- perovskite LaTiO<sub>3</sub> [Pnma]: r2SCAN+U one-dimensional rms displacement of La atoms at 0 K 0.034 Å, one-dimensional rms displacement of Ti atoms at 0 K 0.037 Å, one-dimensional rms displacement of O atoms at 0 K 0.058 Å
- La<sub>2</sub>OSe<sub>2</sub> [P2<sub>1</sub>/c]: r2SCAN one-dimensional rms displacement of La atoms at 0 K 0.035 Å, one-dimensional rms displacement of O atoms at 0 K 0.061 Å, one-dimensional rms displacement of Se atoms at 0 K 0.044 Å
- Cs<sub>2</sub>ZrF<sub>6</sub> [P-3m1]: r2SCAN one-dimensional rms displacement of Cs atoms at 0 K 0.048 Å, one-dimensional rms displacement of Zr atoms at 0 K 0.042 Å, one-dimensional rms displacement of F atoms at 0 K 0.078 Å
- In<sub>4</sub>Te<sub>3</sub> [Pnnm]: r2SCAN+rVV10 one-dimensional rms displacement of In atoms at 0 K 0.048 Å, one-dimensional rms displacement of Te atoms at 0 K 0.043 Å
- FeTe [Cmme]: r2SCAN+rVV10 one-dimensional rms displacement of Fe atoms at 0 K 0.047 Å, one-dimensional rms displacement of Te atoms at 0 K 0.040 Å
- Tl<sub>2</sub>Mn(H<sub>2</sub>P<sub>2</sub>O<sub>7</sub>)<sub>2</sub>·2H<sub>2</sub>O [P-1]: r2SCAN+U one-dimensional rms displacement of Tl atoms at 0 K 0.049 Å, one-dimensional rms displacement of Mn atoms at 0 K 0.049 Å, one-dimensional rms displacement of H atoms at 0 K 0.132 Å, one-dimensional rms displacement of P atoms at 0 K 0.048 Å, one-dimensional rms displacement of O atoms at 0 K 0.070 Å
- La<sub>2</sub>AlVO<sub>6</sub> [P2<sub>1</sub>/c]: r2SCAN+U one-dimensional rms displacement of La atoms at 0 K 0.033 Å, one-dimensional rms displacement of Al atoms at 0 K 0.042 Å, one-dimensional rms displacement of V atoms at 0 K 0.035 Å, one-dimensional rms displacement of O atoms at 0 K 0.057 Å
- ordered AlSb<sub>0.25</sub>As<sub>0.75</sub> [P-43m]: r2SCAN+rVV10 one-dimensional rms displacement of Al atoms at 0 K 0.052 Å, one-dimensional rms displacement of Sb atoms at 0 K 0.038 Å, one-dimensional rms displacement of As atoms at 0 K 0.042 Å